Simulation summary

## MgPtC2N2 [R-3m, No. 166]
DFT-r2SCAN results
unit cell volume (hexagonal axes): 218.0 Å³
number of formula units Z: 3

## CuPtBa2 [R3m, No. 160]
DFT-PBEsol results
unit cell volume (hexagonal axes): 418.7 Å³
number of atoms in the cell: 12

## PbZnSe2 [P3m1]
rev-vdW-DF2 results
unit cell volume: 210.5 Å³
number of formula units Z: 2

## In4N2PSb [R3m]
r2SCAN+rVV10 results
unit cell volume (hexagonal axes): 519.9 Å³
number of atoms in the cell: 24

## PtCu2 [Immm]
MACE-MPA-0 (machine-learned potential) results
unit cell volume (Z = 2): 79.99 Å³
volume per atom: 13.33 Å³

## Ru3Rh2NiAl2 [P4/mmm]
DFT-PBEsol results
unit cell volume: 103.8 Å³
number of atoms in the cell: 8

## MgBi2O [Pmna]
DFT-r2SCAN results
unit cell volume: 532.3 Å³
number of atoms in the cell: 24

## La4Ni3O10 [Cmce]
PBE+U results
unit cell volume: 870.4 Å³
number of formula units Z: 4
volume per atom: 12.80 Å³

## C2Cl4N3P [Cmcm]
r2SCAN+rVV10 results
unit cell volume (Z = 4): 759.2 Å³
volume per atom: 18.98 Å³

## SnPtLu [F-43m, No. 216]
DFT-r2SCAN results
unit cell volume: 277.7 Å³
number of formula units Z: 4

## Ni2ScGe [Fm-3m, No. 225]
DFT-r2SCAN results
unit cell volume: 212.6 Å³
number of atoms in the cell: 16

## BiBaSe3 [C2/m, No. 12]
DFT-HSE06 results
unit cell volume (20 atoms): 702.8 Å³

## SrCu2O3 [Cmmm]
DFT-r2SCAN results
unit cell volume: 158.3 Å³
number of atoms in the cell: 12

## VGa3O6 [P-1, No. 2]
r2SCAN+U results
unit cell volume (20 atoms): 213.8 Å³
volume per atom: 10.69 Å³

## GaAl2P3 [Cc]
GFN1-xTB (tight binding) results
unit cell volume: 522.1 Å³
number of atoms in the cell: 24
volume per atom: 21.75 Å³

## V4Pd5Pt3 [C2]
DFT-PBEsol results
unit cell volume: 334.9 Å³
number of formula units Z: 2

## InTe-II
DFT-r2SCAN results
unit cell volume (Z = 4): 240.8 Å³

## Mo2NbCN2 [P3m1, No. 156]
DFT-PBE results
unit cell volume: 63.26 Å³
number of atoms in the cell: 6

## B11 AuTi
DFT-PBEsol results
unit cell volume: 65.59 Å³
number of atoms in the cell: 4

## Au3Pd2Ba3 [Cmcm, No. 63]
DFT-r2SCAN results
unit cell volume (Z = 4): 929.3 Å³

## Al6Te2Se3S [P3m1, No. 156]
PET-OMAD-S+D3(BJ) (machine-learned potential) results
unit cell volume (Z = 1): 294.2 Å³

## MnZrBa2O6 [Fm-3m, No. 225]
DFT-r2SCAN results
remark: not the ground state
unit cell volume: 526.5 Å³
number of formula units Z: 4
volume per atom: 13.16 Å³

## GaZnFe2 [I4/mmm, No. 139]
PET-OMat-S (machine-learned potential) results
unit cell volume (Z = 4): 206.8 Å³

## GaNi2Nd [Pnma, No. 62]
DFT-PBE results
unit cell volume (Z = 4): 273.3 Å³